Compound; Symmetry; Theory; Volume of the unit cell (Z = 2) [Å³]
Ge₂LaPdSi; I4mm, No. 107; r2SCAN; 195.7